Computed values

Calculations on Cu₄La₃SrO₁₀ in Pm with r2SCAN yield a shear modulus μ of 65.5 GPa, a Young's modulus (Y) of 169 GPa, a Poisson's ratio σ of 0.29, a mass density of 6.86 g cm⁻³, a bulk modulus of 131 GPa and an elastic anisotropy (universal index) of 0.44.
Calculations on ZnPd₂Hf in Fm-3m with r2SCAN yield a shear modulus μ of 33.9 GPa, a Young's modulus (Y) of 95.3 GPa, a Poisson's ratio σ of 0.40, a mass density of 11.8 g cm⁻³, a bulk modulus of 165 GPa and an elastic anisotropy (universal index) of 2.4.
With r2SCAN, we obtain for PdPt3Si4 in Pm a shear modulus μ of 74.9 GPa, a Young's modulus (Y) of 197 GPa, a Poisson's ratio σ of 0.32, a mass density of 11.1 g cm⁻³, a bulk modulus of 180 GPa and an elastic anisotropy (universal index) of 0.32.
Calculations on Fe₂MgAs₂ in P-4m2 with r2SCAN yield a shear modulus μ of 20 GPa and a Young's modulus (Y) of 53 GPa.
With r²SCAN+U, we obtain for TiMnSr₃O₇ in I4mm a shear modulus μ of 94.7 GPa, a Young's modulus (Y) of 235 GPa, a Poisson's ratio σ of 0.24, a mass density of 5.28 g cm⁻³, a bulk modulus of 153 GPa and an elastic anisotropy (universal index) of 0.06.
Calculations on Mg₈Bi₂Te₅ in P3m1 with r²SCAN+rVV10 yield a shear modulus μ of 9 GPa and a Young's modulus (Y) of 25 GPa.
With r²SCAN+rVV10, we obtain for HgCd2Te2Se in I-4m2 a shear modulus μ of 14 GPa and a Young's modulus (Y) of 37 GPa.
Calculations on Fe₂MnV₄ in C2/m with r2SCAN yield a shear modulus μ of 73 GPa and a Young's modulus (Y) of 183 GPa.
Calculations on BiFeO(AsO4) in P-1 with r²SCAN+U yield a shear modulus μ of 33.1 GPa, a Young's modulus (Y) of 85.5 GPa, a Poisson's ratio σ of 0.29, a mass density of 6.43 g cm⁻³, a bulk modulus of 64.9 GPa and an elastic anisotropy (universal index) of 1.7.
Calculations on Cs4CaF6 in R-3c with r²SCAN+rVV10 yield a shear modulus μ of 13 GPa and a Young's modulus (Y) of 35 GPa.
Calculations on AlPtCa₂O₆ in P2₁/c with r2SCAN yield a shear modulus μ of 87.2 GPa, a Young's modulus (Y) of 227 GPa, a Poisson's ratio σ of 0.30, a mass density of 6.12 g cm⁻³, a bulk modulus of 188 GPa and an elastic anisotropy (universal index) of 0.14.
Calculations on Ca₉Ge₃N₂ in P-3m1 with r2SCAN yield a shear modulus μ of 30.8 GPa, a Young's modulus (Y) of 75.6 GPa, a Poisson's ratio σ of 0.23, a mass density of 3.02 g cm⁻³, a bulk modulus of 46.2 GPa and an elastic anisotropy (universal index) of 0.55.